DFT results

r2SCAN+U run on RbK2Mn2F7 (I4/mmm, #139) finished: Bader volume averaged over Rb sites = 23.0 Å³, Bader volume averaged over K sites = 19.9 Å³, Bader volume averaged over Mn sites = 9.6 Å³, Bader volume averaged over F sites = 15.5 Å³
r2SCAN+rVV10 run on HfTe3 (P21/m, #11) finished: exfoliation energy = 23.97 meV/Å^2
DFT (r2SCAN) run on ZnHgSSe (P2/m, #10) finished: average distance from the Zn site to its 6 nearest neighbors = 2.724 angstrom
DFT (r2SCAN) run on Zr2PdCu3Al2 (P3m1) finished: phonon-limited basal-plane resistivity at 300 K = 21.99 micro-ohm cm, phonon-limited resistivity along the c axis at 300 K = 69.97 micro-ohm cm, total EPC strength λ = 0.217, mean free path of electrons at 300 K = 8.634 nm